CCoGa2Ta3 in Fd-3m, no. 227
functional: DFT (r2SCAN)
Ta-site Vzz: -28.7 ×10²¹ V/m²
EFG asymmetry parameter η at the Ta site: 0.24
Ta quadrupolar coupling magnitude: 2201 MHz
highest zero-field quadrupole resonance frequency of the Ta nuclei: 469 MHz
Co-site Vzz: -4.88 ×10²¹ V/m²
EFG asymmetry parameter η at the Co site: 0.02

F8Nb2O in P2/c, no. 13
functional: r²SCAN+rVV10
O-site Vzz: -1.21 ×10²¹ V/m²
EFG asymmetry parameter η at the O site: 0.90
O quadrupolar coupling magnitude: 0.747 MHz
highest zero-field quadrupole resonance frequency of the O nuclei: 0.201 MHz

Ac2CoFeO6 in P4/mmm, no. 123
functional: r²SCAN+U
Ac-site Vzz: 4.90 ×10²¹ V/m²
EFG asymmetry parameter η at the Ac site: 0.81

PdRhTe in P21/m, no. 11
functional: DFT (r2SCAN)
Te-site Vzz: -11.7 ×10²¹ V/m²
EFG asymmetry parameter η at the Te site: 0.23

CsF11Pa2 in Ibam, no. 72
functional: DFT (r2SCAN)
Cs-site Vzz: -4.84 ×10²¹ V/m²
EFG asymmetry parameter η at the Cs site: 0.44
Cs quadrupolar coupling magnitude: 0.402 MHz
highest zero-field quadrupole resonance frequency of the Cs nuclei: 0.084 MHz
Pa-site Vzz: 29.4 ×10²¹ V/m²
EFG asymmetry parameter η at the Pa site: 0.49

Cl5Cs2CuPb in Cmc21, no. 36
functional: r²SCAN+rVV10
Pb-site Vzz: -7.39 ×10²¹ V/m²
EFG asymmetry parameter η at the Pb site: 0.63
Cu-site Vzz: 11.6 ×10²¹ V/m²
EFG asymmetry parameter η at the Cu site: 0.16
Cu quadrupolar coupling magnitude: 61.9 MHz
highest zero-field quadrupole resonance frequency of the Cu nuclei: 31.1 MHz

FeNi2 in C2/m
functional: DFT (r2SCAN)
Fe-site Vzz: 0.80 ×10²¹ V/m²
EFG asymmetry parameter η at the Fe site: 0.78

Zr3NiPdAuAl3 in P-6
functional: DFT (r2SCAN)
Zr-site Vzz: -5.45 ×10²¹ V/m²
EFG asymmetry parameter η at the Zr site: 0.97
Zr quadrupolar coupling magnitude: 23.2 MHz
highest zero-field quadrupole resonance frequency of the Zr nuclei: 6.17 MHz
Ni-site Vzz: -2.78 ×10²¹ V/m²
EFG asymmetry parameter η at the Ni site: 0.00

BeTe in R-3m, no. 166
functional: r²SCAN+rVV10
Be-site Vzz: 0.059 ×10²¹ V/m²
EFG asymmetry parameter η at the Be site: 0.00
Be quadrupolar coupling magnitude: 0.075 MHz
highest zero-field quadrupole resonance frequency of the Be nuclei: 0.038 MHz
Te-site Vzz: 2.33 ×10²¹ V/m²
EFG asymmetry parameter η at the Te site: 0.00

MgVSi2O6 in C2/c
functional: r²SCAN+U
Mg-site Vzz: -2.50 ×10²¹ V/m²
EFG asymmetry parameter η at the Mg site: 0.08
Mg quadrupolar coupling magnitude: 12.1 MHz
highest zero-field quadrupole resonance frequency of the Mg nuclei: 3.61 MHz
V-site Vzz: 0.73 ×10²¹ V/m²
EFG asymmetry parameter η at the V site: 0.07

AgCrS2 in R3m, no. 160
functional: DFT (r2SCAN)
Ag-site Vzz: -11.3 ×10²¹ V/m²
EFG asymmetry parameter η at the Ag site: 0.00
Cr-site Vzz: 1.05 ×10²¹ V/m²
EFG asymmetry parameter η at the Cr site: 0.00
Cr quadrupolar coupling magnitude: 3.83 MHz
highest zero-field quadrupole resonance frequency of the Cr nuclei: 1.91 MHz

Al2CuMgPt4 in R-3m, no. 166
functional: DFT (r2SCAN)
Al-site Vzz: 0.12 ×10²¹ V/m²
EFG asymmetry parameter η at the Al site: 0.00
Al quadrupolar coupling magnitude: 0.415 MHz
highest zero-field quadrupole resonance frequency of the Al nuclei: 0.125 MHz

BaMoO8P2 in C2/m, no. 12
functional: r²SCAN+U
Ba-site Vzz: -12.4 ×10²¹ V/m²
EFG asymmetry parameter η at the Ba site: 0.09
Ba quadrupolar coupling magnitude: 71.0 MHz
highest zero-field quadrupole resonance frequency of the Ba nuclei: 35.5 MHz
Mo-site Vzz: 14.2 ×10²¹ V/m²
EFG asymmetry parameter η at the Mo site: 0.85

Ba2GaGeP in P21/m, no. 11
functional: r²SCAN+rVV10
Ga-site Vzz: 12.4 ×10²¹ V/m²
EFG asymmetry parameter η at the Ga site: 0.36
Ga quadrupolar coupling magnitude: 51.4 MHz
highest zero-field quadrupole resonance frequency of the Ga nuclei: 26.2 MHz
Ge-site Vzz: 3.85 ×10²¹ V/m²
EFG asymmetry parameter η at the Ge site: 0.88

Au6CaGa in P4/mmm, no. 123
functional: DFT (r2SCAN)
Ca-site Vzz: 2.81 ×10²¹ V/m²
EFG asymmetry parameter η at the Ca site: 0.00
Ca quadrupolar coupling magnitude: 2.77 MHz
highest zero-field quadrupole resonance frequency of the Ca nuclei: 0.593 MHz
Ga-site Vzz: -3.02 ×10²¹ V/m²
EFG asymmetry parameter η at the Ga site: 0.00

Au2Nb3Ti3 in R32, no. 155
functional: DFT (r2SCAN)
Ti-site Vzz: 0.82 ×10²¹ V/m²
EFG asymmetry parameter η at the Ti site: 0.41
Ti quadrupolar coupling magnitude: 4.90 MHz
highest zero-field quadrupole resonance frequency of the Ti nuclei: 1.03 MHz
Nb-site Vzz: 12.0 ×10²¹ V/m²
EFG asymmetry parameter η at the Nb site: 0.04

EuGe3I8 in P3m1
functional: r²SCAN+rVV10
Eu-site Vzz: -4.05 ×10²¹ V/m²
EFG asymmetry parameter η at the Eu site: 0.00
Eu quadrupolar coupling magnitude: 88.4 MHz
highest zero-field quadrupole resonance frequency of the Eu nuclei: 26.5 MHz

Bi2ZnSnO6 in P21/c
functional: DFT (r2SCAN)
Bi-site Vzz: -12.0 ×10²¹ V/m²
EFG asymmetry parameter η at the Bi site: 0.77
Bi quadrupolar coupling magnitude: 122 MHz
highest zero-field quadrupole resonance frequency of the Bi nuclei: 19.3 MHz
Zn-site Vzz: -2.28 ×10²¹ V/m²
EFG asymmetry parameter η at the Zn site: 0.73

millerite (NiS) in R3m
functional: DFT (r2SCAN)
Ni-site Vzz: -5.70 ×10²¹ V/m²
EFG asymmetry parameter η at the Ni site: 0.09
Ni quadrupolar coupling magnitude: 22.3 MHz
highest zero-field quadrupole resonance frequency of the Ni nuclei: 11.2 MHz
S-site Vzz: 0.59 ×10²¹ V/m²
EFG asymmetry parameter η at the S site: 0.26

AlCo6Ge in P4/mmm, no. 123
functional: DFT (r2SCAN)
Al-site Vzz: -0.01 ×10²¹ V/m²
Ge-site Vzz: 0.38 ×10²¹ V/m²
EFG asymmetry parameter η at the Ge site: 0.00
Ge quadrupolar coupling magnitude: 1.80 MHz
highest zero-field quadrupole resonance frequency of the Ge nuclei: 0.300 MHz

BaAg2 in I41/amd
functional: DFT (r2SCAN)
Ba-site Vzz: 2.58 ×10²¹ V/m²
EFG asymmetry parameter η at the Ba site: 0.00
Ba quadrupolar coupling magnitude: 14.7 MHz
highest zero-field quadrupole resonance frequency of the Ba nuclei: 7.35 MHz
Ag-site Vzz: 9.73 ×10²¹ V/m²
EFG asymmetry parameter η at the Ag site: 0.37

Ni2SnTe in P-6m2, no. 187
functional: DFT (r2SCAN)
Ni-site Vzz: -3.52 ×10²¹ V/m²
EFG asymmetry parameter η at the Ni site: 0.00
Ni quadrupolar coupling magnitude: 13.8 MHz
highest zero-field quadrupole resonance frequency of the Ni nuclei: 6.90 MHz
Sn-site Vzz: 11.8 ×10²¹ V/m²
EFG asymmetry parameter η at the Sn site: 0.00

HfTi3C4 in Pm-3m
functional: DFT (r2SCAN)
Hf-site Vzz: 0.00 ×10²¹ V/m²
Ti-site Vzz: 0.87 ×10²¹ V/m²
EFG asymmetry parameter η at the Ti site: 0.00
Ti quadrupolar coupling magnitude: 5.18 MHz
highest zero-field quadrupole resonance frequency of the Ti nuclei: 1.11 MHz

Y2NiAu in P21/m
functional: DFT (r2SCAN)
Ni-site Vzz: -2.34 ×10²¹ V/m²
EFG asymmetry parameter η at the Ni site: 0.63
Ni quadrupolar coupling magnitude: 9.16 MHz
highest zero-field quadrupole resonance frequency of the Ni nuclei: 4.87 MHz

Y2Sc2C2N in C2/m
functional: DFT (r2SCAN)
Y-site Vzz: 8.37 ×10²¹ V/m²
EFG asymmetry parameter η at the Y site: 0.91
Sc-site Vzz: -3.41 ×10²¹ V/m²
EFG asymmetry parameter η at the Sc site: 0.93
Sc quadrupolar coupling magnitude: 18.2 MHz
highest zero-field quadrupole resonance frequency of the Sc nuclei: 3.53 MHz

AlPd4SrZn2 in R-3m, no. 166
functional: DFT (r2SCAN)
Sr-site Vzz: -8.31 ×10²¹ V/m²
EFG asymmetry parameter η at the Sr site: 0.00
Sr quadrupolar coupling magnitude: 61.3 MHz
highest zero-field quadrupole resonance frequency of the Sr nuclei: 10.2 MHz
Zn-site Vzz: 4.13 ×10²¹ V/m²
EFG asymmetry parameter η at the Zn site: 0.00

CuLa2Pt3Zn4 in P-4m2, no. 115
functional: DFT (r2SCAN)
La-site Vzz: 3.66 ×10²¹ V/m²
EFG asymmetry parameter η at the La site: 0.84
La quadrupolar coupling magnitude: 18.2 MHz
highest zero-field quadrupole resonance frequency of the La nuclei: 3.61 MHz
Cu-site Vzz: 2.98 ×10²¹ V/m²
EFG asymmetry parameter η at the Cu site: 0.00

AgCaGaSr in Amm2, no. 38
functional: DFT (r2SCAN)
Sr-site Vzz: 1.73 ×10²¹ V/m²
EFG asymmetry parameter η at the Sr site: 0.68
Sr quadrupolar coupling magnitude: 12.7 MHz
highest zero-field quadrupole resonance frequency of the Sr nuclei: 2.04 MHz
Ca-site Vzz: 1.61 ×10²¹ V/m²
EFG asymmetry parameter η at the Ca site: 0.39

Mg2Ir2Zn3 in C2/m
functional: DFT (r2SCAN)
Mg-site Vzz: -1.98 ×10²¹ V/m²
EFG asymmetry parameter η at the Mg site: 0.73
Mg quadrupolar coupling magnitude: 9.51 MHz
highest zero-field quadrupole resonance frequency of the Mg nuclei: 2.63 MHz

AlCoLa in C2/m, no. 12
functional: DFT (r2SCAN)
La-site Vzz: 15.9 ×10²¹ V/m²
EFG asymmetry parameter η at the La site: 0.26
La quadrupolar coupling magnitude: 79.4 MHz
highest zero-field quadrupole resonance frequency of the La nuclei: 16.9 MHz
Co-site Vzz: 10.2 ×10²¹ V/m²
EFG asymmetry parameter η at the Co site: 0.29

GaLaRu in Pnma, no. 62
functional: DFT (r2SCAN)
La-site Vzz: 11.3 ×10²¹ V/m²
EFG asymmetry parameter η at the La site: 0.09
La quadrupolar coupling magnitude: 56.3 MHz
highest zero-field quadrupole resonance frequency of the La nuclei: 12.1 MHz
Ru-site Vzz: 9.52 ×10²¹ V/m²
EFG asymmetry parameter η at the Ru site: 0.36

Au4Cu2Ni in I4/mmm, no. 139
functional: DFT (r2SCAN)
Ni-site Vzz: 0.62 ×10²¹ V/m²
EFG asymmetry parameter η at the Ni site: 0.00
Ni quadrupolar coupling magnitude: 2.41 MHz
highest zero-field quadrupole resonance frequency of the Ni nuclei: 1.21 MHz
Cu-site Vzz: 1.55 ×10²¹ V/m²
EFG asymmetry parameter η at the Cu site: 0.22